Simulation summary

Crystal; Symmetry; System; Theory; Remark; Electron mass in HSE06, in the heaviest direction [mₑ]
AlTe2Br4; I4/mmm; carriers: electrons; hybrid DFT (HSE06); or more; 50